Computed values

When Na3ClF2 (P-3m1, No. 164) is calculated with PET-MAD-S 1.6 (machine-learned potential), the unit cell volume is 90.76 Å³, the number of formula units Z is 1 and the volume per atom is 15.13 Å³.
We ran PET-MAD-S 1.6 (machine-learned potential) on Ta2CdC (P63/mmc) and found that its unit-cell volume (Z = 2) is 122.1 Å³.
We ran DFT (PBEsol) on ordered Ge0.4Si0.6 (R-3m, No. 166) and found that its unit cell volume (hexagonal axes, 30 atoms) is 630.9 Å³.
When WRuCu2 (Cmcm, No. 63) is calculated with hybrid DFT (HSE06), the unit-cell volume is 212.5 Å³ and the number of atoms in the cell is 16.
When Ti2TaMn3 (P4/mmm, No. 123) is calculated with DFT (PBEsol), the conventional cell volume is 78.61 Å³ and the number of formula units Z is 1.
We ran r2SCAN+U on Zn2Mn3O8 (C2/m) and found that its conventional cell volume is 266.0 Å³ and its number of formula units Z is 2.
We ran DFT (r2SCAN) on Sr3Pd20P6 (Fm-3m, No. 225) and found that its unit cell volume is 1863 Å³, its number of formula units Z is 4 and its volume per atom is 16.06 Å³.
When CaCdGa3 (I-4m2) is calculated with PET-MAD-S 1.6 (machine-learned potential), the unit-cell volume (10 atoms) is 208.9 Å³.
When CdHg3Zn2O6 (P3m1) is calculated with BLYP, the unit cell volume (Z = 1) is 201.3 Å³ and the volume per atom is 16.77 Å³.
When GaAl2PAs2 (Imm2, No. 44) is calculated with GFN1-xTB (tight binding), the unit cell volume is 264.7 Å³ and the number of formula units Z is 2.
We ran r2SCAN+SOC on yttrium monocarbide (YC) (Fm-3m, No. 225) and found that its cell volume V is 131.6 Å³ and its number of formula units Z is 4.
When Nb2MoNi (P4/mmm, No. 123) is calculated with DFT (PBEsol), the unit cell volume (Z = 1) is 60.71 Å³.
When RuNiAl2 (P4/mmm, No. 123) is calculated with DFT (PBEsol), the conventional cell volume is 50.11 Å³ and the number of formula units Z is 1.
We ran DFT (PBEsol) on Heusler MnNi2Ge (Fm-3m, No. 225) and found that its unit-cell volume is 186.8 Å³, its number of formula units Z is 4 and its volume per atom is 11.67 Å³.
We ran PET-OMat-S (machine-learned potential) on RbNaClI (P4mm, No. 99) and found that its unit cell volume is 158.0 Å³, its number of formula units Z is 1 and its volume per atom is 39.49 Å³.
When Sc2Hf3Ge4 (P21/c, No. 14) is calculated with DFT (r2SCAN), the conventional cell volume (Z = 2) is 344.9 Å³.
We ran DFT (r2SCAN) on La6Cu6O17 (P312, No. 149) and found that its volume of the unit cell (29 atoms) is 405.1 Å³.
We ran DFT (PBE) on K2Fe12P7 (P-6) and found that its cell volume V is 263.8 Å³, its number of formula units Z is 1 and its volume per atom is 12.56 Å³.
We ran DFT (LDA) on PbSrHf2O6 (Fm-3m) and found that its unit cell volume is 539.9 Å³ and its number of formula units Z is 4.
We ran DFT (LDA) on PdIn2 (Immm, No. 71) and found that its conventional cell volume (Z = 2) is 112.8 Å³.
We ran r2SCAN+rVV10 on LaAsP4 (P21/m) and found that its unit cell volume (Z = 2) is 272.0 Å³ and its volume per atom is 22.67 Å³.
When SrHgO2 (R-3m, No. 166) is calculated with DFT (r2SCAN), the unit cell volume (hexagonal axes) is 242.6 Å³ and the number of formula units Z is 3.
When InGa2N3 (I-4m2, No. 119) is calculated with DFT (r2SCAN), the volume of the unit cell is 152.8 Å³, the number of atoms in the cell is 12 and the volume per atom is 12.73 Å³.
When alpha-germanium selenide (Pnma, No. 62) is calculated with r2SCAN+rVV10, the cell volume V (8 atoms) is 189.2 Å³.
When Ca4IrPt (C2/c, No. 15) is calculated with DFT (r2SCAN), the cell volume V (Z = 4) is 640.3 Å³ and the volume per atom is 26.68 Å³.
When NbW2Mo (Fm-3m, No. 225) is calculated with DFT (r2SCAN), the conventional cell volume (Z = 4) is 260.0 Å³.
When CH4N2Se (P21212, No. 18) is calculated with rVV10, the volume of the unit cell is 188.3 Å³ and the number of formula units Z is 2.
We ran AM05 on InAlPAs (P3m1, No. 156) and found that its volume of the unit cell is 98.03 Å³ and its number of formula units Z is 1.
When Li2AuVO2 (P-3m1, No. 164) is calculated with DFT (r2SCAN), the volume of the unit cell is 132.5 Å³, the number of atoms in the cell is 12 and the volume per atom is 11.04 Å³.
When CdZnSn2O6 (R3, No. 146) is calculated with DFT (r2SCAN), the volume of the unit cell (hexagonal axes) is 364.6 Å³ and the number of formula units Z is 3.
When PaNiAg4 (C2, No. 5) is calculated with DFT (r2SCAN), the conventional cell volume (144 atoms) is 2526 Å³.
We ran DFT (r2SCAN) on LiV7O16 (Pm, No. 6) and found that its unit-cell volume (24 atoms) is 271.0 Å³.